At the r2SCAN+SOC level, In3GaP4 (P-4m2) shows a volume of the unit cell of 194.3 Å³, a number of formula units Z of 1 and a volume per atom of 24.29 Å³.
According to DFT (r2SCAN), intermetallic ZrIr6Zn5 (Cmmm) has a volume of the unit cell of 341.0 Å³, a number of atoms in the cell of 24 and a volume per atom of 14.21 Å³.
According to DFT (r2SCAN), intermetallic TaRhIrPt (Pmmm) has a unit cell volume (4 atoms) of 59.64 Å³.
According to optB88-vdW, ZnSiAs2 (R3m) has a unit cell volume (hexagonal axes) of 274.9 Å³ and a number of atoms in the cell of 12.
At the DFT-PBE level, the gadolinium copper oxide GdCuO2 (R-3m) shows a unit cell volume (hexagonal axes) of 196.1 Å³ and a number of formula units Z of 3.
At the DFT (r2SCAN) level, AlZn2SbS2 (Cmc2_1) shows a cell volume V of 539.5 Å³ and a number of formula units Z of 4.
According to r2SCAN+U, the rubidium vanadium chloride Rb3VCl6 (R-3m) has a cell volume V (hexagonal axes, 30 atoms) of 1003 Å³.
At the DFT-PBE level, cubic GeTe (Fm-3m) shows a volume of the unit cell (Z = 4) of 221.1 Å³.
At the DFT-PBEsol level, Au6Rb2Se3S (Cm) shows a unit-cell volume of 666.5 Å³ and a number of formula units Z of 2.
According to DFT-PBE, Mn4B3C (Amm2) has a unit cell volume (16 atoms) of 130.6 Å³.
At the DFT-PBE level, chalcopyrite InAgS2 shows a unit cell volume (Z = 4) of 404.0 Å³.
At the DFT (r2SCAN) level, W35C37 (Amm2) shows a unit cell volume of 1502 Å³ and a number of atoms in the cell of 144.
At the DFT-PBEsol level, intermetallic Mg2Sc2Zn (I4/mmm) (remark: doubtful: it relaxed to a cell whose proportions differ from the given one's by over 8%) shows a unit-cell volume (10 atoms) of 208.7 Å³ and a volume per atom of 20.87 Å³.
At the DFT-PBEsol level, Ta6CN2 (P312) shows a cell volume of 119.0 Å³, a number of formula units Z of 1 and a volume per atom of 13.23 Å³.
At the r2SCAN+U level, MoF3 (R-3c) shows a cell volume V (hexagonal axes, Z = 6) of 340.3 Å³.
According to DFT (r2SCAN), TaLiSeS (P6_3mc) has a unit cell volume of 134.6 Å³, a number of formula units Z of 2 and a volume per atom of 16.83 Å³.
At the DFT-PBEsol level, HfSiC2 (Pmc21) shows a cell volume V (Z = 2) of 99.89 Å³.
At the DFT (LDA) level, Ti3NiPd2Ge3 (Amm2) shows a unit cell volume (Z = 2) of 258.6 Å³.
According to r2SCAN+rVV10, La8SiTe7 (Fm-3m) has a unit cell volume (Z = 4) of 2141 Å³.
At the PET-MAD-S 1.6 (machine-learned potential) level, YMg2SbO6 (R3) shows a unit cell volume (hexagonal axes) of 351.1 Å³ and a number of formula units Z of 3.
At the DFT-PBE level, Si (Pm) shows a volume of the conventional unit cell (19 atoms) of 381.3 Å³.
According to BLYP, cristobalite-type BPO4 (I-4) has a conventional cell volume of 136.0 Å³, a number of formula units Z of 2 and a volume per atom of 11.33 Å³.
At the MACE-MPA-0 (machine-learned potential) level, intermetallic CdAu3 (Pm-3m) shows a volume of the unit cell of 74.54 Å³ and a number of formula units Z of 1.
According to DFT (r2SCAN), intermetallic NiPd3Pt2 (P4/mmm) has a unit cell volume of 86.46 Å³ and a number of atoms in the cell of 6.
At the optPBE-vdW level, Zn2CdMgTe3S (Cm) shows a volume of the conventional unit cell (16 atoms) of 477.1 Å³ and a volume per atom of 29.82 Å³.
According to DFT (r2SCAN), LaCe2MoN5 (I4/mcm) has a unit-cell volume (36 atoms) of 535.0 Å³ and a volume per atom of 14.86 Å³.
At the DFT (r2SCAN) level, LaRe2Si2 (Imma) shows a unit cell volume (20 atoms) of 370.4 Å³ and a volume per atom of 18.52 Å³.
At the r2SCAN0 level, NiSO4 (Cmcm) shows a unit cell volume (24 atoms) of 253.2 Å³.
At the r2SCAN+rVV10 level, the strontium indium nitride Sr4In2N (I4_1/amd) shows a cell volume (Z = 4) of 828.5 Å³.
At the DFT (r2SCAN) level, Sb2SiO5 (C2/c) shows a cell volume V (32 atoms) of 448.0 Å³ and a volume per atom of 14.00 Å³.
At the DFT-PBE level, C40 VSi2 (P6222) shows a cell volume (9 atoms) of 114.9 Å³ and a volume per atom of 12.77 Å³.
According to SevenNet-0 (machine-learned potential), PbCd2SiPAs3 (P1) has a volume of the conventional unit cell of 220.0 Å³ and a number of formula units Z of 1.